Computed values

Crystal	Space group	Method	Remark	Result
ordered WS1.25Se0.75	Pm, #6	r2SCAN+D3(BJ)	-	cell volume V (12 atoms) 227.7 Å³
Pb3Cu3Sb2WO14	P321	CHGNet 0.3.0 (machine-learned potential)	-	unit cell volume (23 atoms) 357.1 Å³
ordered Sn0.5Ge0.5	R-3m, #166	DFT (PBEsol)	-	cell volume (hexagonal axes, 12 atoms) 342.8 Å³
Ga2Al	P4/mmm	SCAN	-	conventional cell volume (3 atoms) 53.02 Å³; volume per atom 17.67 Å³
O20P5Rb3Ti3	Pca2_1, #29	r2SCANh	-	volume of the conventional unit cell 1707 Å³; number of atoms in the cell 124; volume per atom 13.77 Å³
BaNH	I4mm	DFT (PBEsol)	-	unit cell volume (Z = 2) 100.7 Å³
wurtzite BN	-	DFT (PBEsol)	-	cell volume 23.53 Å³; number of formula units Z 2; volume per atom 5.884 Å³
NbO	Pm-3m, #221	DFT (PBEsol)	-	unit-cell volume 73.57 Å³; number of atoms in the cell 6; volume per atom 12.26 Å³
CoZn6P4	P-43m	DFT (r2SCAN)	-	unit cell volume (Z = 1) 181.6 Å³
FeGa2N2Ni5	I4/mmm, #139	PET-OMat-S (machine-learned potential)	-	unit cell volume (20 atoms) 216.0 Å³
AlBi2O6Sc	R-3, #148	r2SCAN+rVV10	-	conventional cell volume (hexagonal axes) 361.7 Å³; number of atoms in the cell 30
CuNi	P4/nmm, #129	SevenNet-0 (machine-learned potential)	-	conventional cell volume 45.50 Å³; number of atoms in the cell 4; volume per atom 11.38 Å³
Nb	-	GFN1-xTB (tight binding)	-	unit-cell volume (2 atoms) 38.16 Å³
Ag2Bi2Na3Rb	Pm, #6	DFT (PBEsol)	-	cell volume 239.7 Å³; number of formula units Z 1
ordered Mg0.25Cd0.75Te	Pmm2, #25	r2SCAN+SOC	-	conventional cell volume (8 atoms) 279.0 Å³
NbMo2O6	P42/mnm	DFT (r2SCAN)	-	unit cell volume (18 atoms) 207.2 Å³
ordered Cd0.5Zn0.5S	P-4m2, #115	Stillinger-Weber (force field)	-	cell volume V (4 atoms) 88.63 Å³
CdAs2	I4122	DFT (r2SCAN)	-	cell volume V 305.2 Å³; number of formula units Z 4
B20 GeRu	P2_13, #198	CHGNet 0.3.0 (machine-learned potential)	-	volume of the conventional unit cell (8 atoms) 115.7 Å³
CsCl-type LiMg	-	DFT (PBEsol)	-	unit cell volume (2 atoms) 39.82 Å³; volume per atom 19.91 Å³
Au3Ni	P4/mmm, #123	r2SCAN+rVV10	-	volume of the unit cell (4 atoms) 61.88 Å³
CoRuSi4	R-3m, #166	DFT (r2SCAN)	-	conventional cell volume (hexagonal axes) 491.5 Å³; number of atoms in the cell 36
ordered CuS0.5Se0.5	P-6m2, #187	PBE+U	-	cell volume (4 atoms) 65.86 Å³
Ba4Se3Sr2Te3	P-1, #2	r2SCAN+rVV10	-	conventional cell volume (Z = 1) 450.5 Å³
ordered GeTe0.5Se0.5	R3m, #160	r2SCAN+rVV10	-	conventional cell volume (hexagonal axes, 12 atoms) 300.4 Å³
C2NiTi2Zn	P4mm, #99	DFT (r2SCAN)	-	cell volume (Z = 1) 66.84 Å³
As3GeHf2	P-4m2, #115	r2SCAN+rVV10	-	cell volume 110.6 Å³; number of atoms in the cell 6; volume per atom 18.43 Å³
HgI2O6	Pca2_1, #29	r2SCAN+rVV10	-	volume of the unit cell 1091 Å³; number of formula units Z 8; volume per atom 15.15 Å³
H3LiO6Se2	Pc, #7	rev-vdW-DF2	-	unit cell volume (24 atoms) 258.5 Å³; volume per atom 10.77 Å³
Al2C2MoW3	P3m1, #156	DFT (PBEsol)	-	cell volume 104.4 Å³; number of formula units Z 1; volume per atom 13.05 Å³
stannite Ag2Se4SiZn	-	DFT (PBEsol)	-	volume of the unit cell 376.4 Å³; number of formula units Z 2; volume per atom 23.52 Å³
InOPZn	Pmc2_1, #26	CHGNet 0.3.0 (machine-learned potential)	doubtful: it relaxed to a cell whose proportions differ from the given one's by over 8%	cell volume 148.7 Å³; number of formula units Z 2; volume per atom 18.59 Å³